Simulation summary

At the DFT-r2SCAN level, a ScMo2C2H(01-12) slab [P-3m1] shows an electron work function of 3.81 eV. According to DFT-r2SCAN, a Ho3Al2(100) slab [P42/mnm] (terminated by 2 Ho over 2 Al) has an electron work function of 3.19 eV. At the DFT-r2SCAN level, a TiRu6Si5(001) slab [Cmmm] shows an electron work function of 4.82 eV. At the DFT-r2SCAN level, a Fe6SiB2(100) slab [Immm] shows an electron work function of 3.92 eV. At the DFT-r2SCAN level, a CoAl3(10-10) slab [P63/mmc] (no spin) shows an electron work function of 3.84 eV. At the DFT-r2SCAN level, an YNb6Sn6(0001) slab [P6/mmm] (terminated by 2 Sn over Sn) shows an electron work function of 4.80 eV. According to DFT-r2SCAN, an YbPdGa(001) slab [Pnma] (terminated by Yb over Pd) has an electron work function of 2.91 eV. According to DFT-r2SCAN, a PdPt2(101) slab [I4/mmm] (terminated by a half layer of Pd over Pt) has an electron work function of 5.10 eV.